First-principles data

Ta4InSiC2 [P-6m2, No. 187] / r2SCAN / Vzz at the In nucleus: -19.4 ×10²¹ V/m² / η of the EFG at In: 0.00 / magnitude of the In quadrupole coupling constant: 362 MHz / highest In NQR frequency: 60.3 MHz / Vzz at the Si nucleus: -4.37 ×10²¹ V/m² / η of the EFG at Si: 0.00